Simulation summary

Sc6ZrTe9 [P-31m] / r2SCAN / unit-cell volume: 449.3 Å³ / number of formula units Z: 1
TiMoSe2S2 [P-6m2] / GFN1-xTB (tight binding) (remark: doubtful: it relaxed to a cell whose proportions differ from the given one's by over 8%) / unit-cell volume (6 atoms): 111.5 Å³ / volume per atom: 18.59 Å³
Ag2HgSiS2Te2 [Fmm2] / r2SCAN / unit-cell volume (Z = 4): 872.4 Å³ / volume per atom: 27.26 Å³
Mg2C3 [C2/m] / r2SCAN / unit-cell volume (Z = 2): 108.4 Å³
In2Au2Ag [P-3m1] / r2SCAN / unit-cell volume: 106.1 Å³ / number of formula units Z: 1
SrHfSb2 [R-3m] / r2SCAN / unit-cell volume (hexagonal axes, Z = 3): 361.0 Å³ / volume per atom: 30.09 Å³
NbB3O7 [Cm] / r2SCAN / unit-cell volume (44 atoms): 406.1 Å³
Ta5W3N6 [C2/m] / PET-OMat-S (machine-learned potential) / unit-cell volume (28 atoms): 324.9 Å³
ordered PbZr0.5Ti0.5O3 [P4/mmm] / LDA / unit-cell volume: 128.1 Å³ / number of atoms in the cell: 10
Ca2MgNP [P4/mmm] / MS1 / unit-cell volume: 95.10 Å³ / number of atoms in the cell: 5 / volume per atom: 19.02 Å³
KZnP [P63/mmc] / r2SCAN / unit-cell volume: 144.9 Å³ / number of formula units Z: 2
Pb3HfZr2O9 [Cmmm] / SevenNet-0 (machine-learned potential) / unit-cell volume (Z = 2): 443.5 Å³
AuSnSb [F-43m] / PBEsol / unit-cell volume: 304.6 Å³ / number of formula units Z: 4
Pd2HfGe2 [I4/mmm] / r2SCAN / unit-cell volume: 167.4 Å³ / number of atoms in the cell: 10
KBa7Sr7Cm(O2)16 [P1] / r2SCAN / unit-cell volume (48 atoms): 747.8 Å³
lithium manganese(III) oxide [P21/c] / PBEsol / unit-cell volume (Z = 4): 138.4 Å³ / volume per atom: 8.650 Å³
Pb3SnO6 [R-3] / PET-OMat-S (machine-learned potential) / unit-cell volume (hexagonal axes, Z = 3): 451.2 Å³
CdVF6 [R-3] / r2SCAN+U / unit-cell volume (hexagonal axes): 329.8 Å³ / number of formula units Z: 3 / volume per atom: 13.74 Å³
TlPbTeI [R3m] / vdW-DF-cx / unit-cell volume (hexagonal axes): 447.7 Å³ / number of formula units Z: 3 / volume per atom: 37.31 Å³
SiGe7 [Amm2] / GFN1-xTB (tight binding) / unit-cell volume: 384.7 Å³ / number of formula units Z: 2
InGa2Al3As4BiSb [Cm] / MACE-MPA-0 (machine-learned potential) / unit-cell volume: 650.1 Å³ / number of atoms in the cell: 24 / volume per atom: 27.09 Å³
Ti6NbIn5 [Cmmm] / r2SCAN / unit-cell volume (24 atoms): 453.8 Å³ / volume per atom: 18.91 Å³
Ba6HfO8 [Fm-3m] / r2SCAN / unit-cell volume: 1246 Å³ / number of atoms in the cell: 60
chalcopyrite silver aluminum disulfide / PBE / unit-cell volume: 346.0 Å³ / number of atoms in the cell: 16